DFT results

| formula | symmetry | method | mean atoms-in-molecules (AIM) charge on C [e] | mean atoms-in-molecules (AIM) charge on H [e] | mean atoms-in-molecules (AIM) charge on O [e] | mean atoms-in-molecules (AIM) charge on N [e] | mean atoms-in-molecules (AIM) charge on Br [e] |
|---|---|---|---|---|---|---|---|
| C₈H₇Br₂NO | P2₁/c, No. 14 | r2SCAN+rVV10 | 0.17 | 0.19 | -1.21 | -1.32 | -0.08 |